DFT results

HSE06+SOC run on Al0.625Ga0.375As0.25Sb0.75/In0.3125Ga0.6875As0.5Sb0.5 on GaSb(001) finished: electron barrier from the first layer into the second = -0.856 eV, hole barrier from the first layer into the second = -0.152 eV, calculated first layer's gap = 1.263 eV, calculated second layer's gap = 0.254 eV
r²SCAN+rVV10 shifted to the HSE06 gap run on Cu(NH₃)Cl (I2₁3) finished: onset of direct absorption at 10 per μm = 5.46 eV, direct absorption at 589 nm = 0.00 per μm, efficiency of an ideal solar cell 0.5 μm thick by direct absorption = 0.0 %
r²SCAN+U run on ZnCrF6 (R-3) finished: rms displacement along one axis at 0 K (Zn) = 0.044 Å, rms displacement along one axis at 0 K (Cr) = 0.039 Å, rms displacement along one axis at 0 K (F) = 0.064 Å
r²SCAN+SOC run on Hg2Cd2ZnSe5 (I-4m2) (remark: The undoped crystal's own electrons and holes change the coefficient by 10 μV/K or more up to 10¹⁹ per cm³ at 600 K and up to 10²⁰ at 900 K, and the second set's often at heavier doping and lower temperature too. Those values, of which some even have their sign reversed, hang on the gap, and on giving electrons and holes the same relaxation time. r2SCAN usually makes a gap too narrow. HSE06 gives these bands a gap of 0.68 eV) finished: undoped Seebeck coefficient (a, 300 K) = -339 μV/K, undoped Seebeck coefficient (a, 600 K) = -172 μV/K, undoped Seebeck coefficient (a, 900 K) = -120 μV/K, undoped Seebeck coefficient (c, 300 K) = -382 μV/K, undoped Seebeck coefficient (c, 600 K) = -225 μV/K, undoped Seebeck coefficient (c, 900 K) = -182 μV/K
r²SCAN run on palladium aluminum telluride (Pd₉Al₂Te) (P4/mmm) finished: absorption of a small sphere in water (400 to 700 nm) = 13 μm²/μm³, absorption of a small sphere in water (700 to 1350 nm) = 3.8 μm²/μm³
r²SCAN+rVV10 run on C₁₄H₁₂O₄ (P1̄) finished: elastic constant (C45) = -2.5 GPa, elastic constant (C46) = 0.1 GPa, elastic constant (C56) = 0.3 GPa
AM05 run on beta′-CuZn finished: formation energy = -0.1 eV per atom; vs expt.: formation enthalpy -24.1 kJ/mol (ordered)
r²SCAN+rVV10 run on barium beryllium phosphide (Ba₂BeP₂) (Ibam) finished: energy above hull = 0.0 meV/atom, cohesive energy = 4.17 eV/atom, density = 4.34 g/cm³